1. Cr1 Mn1 N2 (P6_3/mmc): DFT-r2SCAN unscreened plasma energy of free electrons 2.33 eV, lowest plasmon 11.48 eV, sunlight absorbed by an opaque piece 52 %, daylight through a 10 nm film 29 %, mean interband ε2 from 800 to 2500 nm 26
2. half-Heusler YNiBi: r²SCAN+rVV10 volume 22.1 Å³/atom
3. In2 O4 Pb1 (Fd-3m), on the lattice of CaIn2O4: DFT-HSE06 computed band gap 3.18 eV
4. Ge1 Ir2 Ti1 (I4/mmm): DFT-r2SCAN plasma frequency 3.13 eV, rms Fermi velocity 6.24 ×10⁵ m/s, resistivity times mean free path 34.6 ×10⁻¹⁶ Ω m², lowest plasma frequency 2.19 eV, highest plasma frequency 4.45 eV, resistivity times mean free path along best axis 18.2 ×10⁻¹⁶ Ω m²
5. Cr2UO6 (P-31m): r²SCAN+U highest phonon frequency 739 cm-1, mean phonon frequency 374 cm-1, Debye temperature of the mean phonon frequency 717 K, widest phonon gap 0 cm-1, zero point energy 69.5 meV/atom, isochoric specific heat at 298 K 0.386 J/(g K)
6. LiCuMg3Ni3O8 (R-3m), start: HSE06: spin-polarised G0W0@HSE06 margin from the conduction edge up to the lowest empty d level by G0W0 from HSE06 0.00 eV
7. Au1 Br2 Cs3 (I4/mmm): r²SCAN+rVV10 mean electron effective mass 0.49 m_e
8. monoclinic indium niobate, Pb_{Nb} center, 1 in 4: PET-OMat-S (machine-learned potential) substitution energy 7.81 eV
9. Lu1 O4 Y1 (Cm): OFR2 volume 12.3 Å³/atom
10. C4 Si2 Ti1 W1 (P3m1), P3m1 order with 40% unlike pairs: DFT (LDA) (remark: doubtful: it includes the strain energy of another functional's geometry) energy relative to the P3m1 order with 20% unlike pairs 59.40 meV/atom
11. Ca2 Fe1 Ge4 Pt3 (P-4m2): DFT-r2SCAN plasma frequency 2.57 eV, rms Fermi velocity 3.33 ×10⁵ m/s, resistivity times mean free path 27.0 ×10⁻¹⁶ Ω m², lowest plasma frequency 1.62 eV, highest plasma frequency 2.93 eV, resistivity times mean free path along best axis 21.3 ×10⁻¹⁶ Ω m²
12. Cu2 In2 Mg1 S5 (Cm), +1.5% biaxial strain in the (010) plane: HSE03 computed smallest direct gap 1.002 eV, energy relative to the unstrained cell 3.457 meV/atom, mean in-plane stress, positive in tension 1.680 GPa
13. Rh1 Ru1 Sn4 (I4/mcm): DFT-r2SCAN formation energy -0.20 eV/atom
14. Fe4 Rh1 Ta1 (F-43m): DFT-r2SCAN magnetisation 1.47 T, spin polarisation at Fermi level -59 %
15. Cu2 Ge1 Sb2 Sc2 Si1 (P-4m2): PET-OMat-S (machine-learned potential) shear modulus (Hill average) 43.82 GPa, Young's modulus (Hill average) 111.7 GPa, elastic constant C11 136.3 GPa, elastic constant C12 64.40 GPa, elastic constant C13 59.52 GPa, elastic constant C33 110.0 GPa
16. Al2 Sn5 Sr5 (C2/m): DFT-r2SCAN permittivity at 633 nm (ε1) 0.64, permittivity at 633 nm (ε2) 19
17. Br1 H1 I1 Y1 (P6_3mc): vdW-DF lowest optical phonon at the zone centre (negative if imaginary) 13.00 cm⁻¹
18. chromium(II) chloride (010) surface (Pnnm), Cl termination above Cr: r²SCAN+U outer atoms move out from slab middle (Cl) 0.03 Å
19. Ba2 O6 Ta1 V1 (I4/mmm): r²SCAN+U bulk modulus 168 GPa
20. La1 Si3 V1 (P6_3/mmc): DFT-r2SCAN permittivity at 633 nm (ε1) 16, permittivity at 633 nm (ε2) 25
21. ZrCo4Pt (F-43m): DFT-r2SCAN volume 13.1 Å³/atom
22. Ba4 H1 I1 N2 (R-3m): r²SCAN+rVV10 (remark: doubtful: it includes the strain energy of another functional's geometry) formation energy -1.08 eV/atom
23. Nb4 Sn2 V1 (R-3m): r²SCAN + SOC spin magnetisation 0.12 T
24. Ag1 Mn1 O2 (C2/m), -1% biaxial strain in the (100) plane: HISS (remark: not the ground state) volume 12.5 Å³/atom
25. EuSn3 (Pm-3m): DFT-r2SCAN states at the Fermi level 0.31 per eV per atom
26. NbCr0.75Ni0.25P (Pnma), random alloy: DFT-r2SCAN volume 13.4 Å³/atom
27. stannite copper zinc silicon sulfide: DFT-r2SCAN computed band gap 1.65 eV; vs expt.: Cu2ZnSiS4 (phase not stated): optical gap 3.25 eV (300 K, unpolarized light, optical absorption)
28. Ba1 Bi1 Se3 (P2_12_12_1): r²SCANh formation energy -1.23 eV/atom
29. Cu3 Pd4 Te1 (Fmmm): DFT-r2SCAN interband ε2 (3 eV) 11, interband ε2 (5 eV) 6.1
30. Na1 O6 Sb1 W1 (Imma): r²SCAN + SOC valence spin splitting 0.00 meV, valence spin splitting coefficient α 0.00 eV Å, conduction spin splitting 0.00 meV, conduction spin splitting coefficient α 0.00 eV Å
31. YTiF6 (Fm-3m): r²SCAN+SOC density of states within about 0.2 eV of the Fermi level 0.925 states/eV per atom, largest spin moment on one atom 0.898 μB, largest orbital moment on one atom, in size 0.080 μB
32. Al4 Ca1 Mg1 (F-43m): DFT-r2SCAN volume 19.9 Å³/atom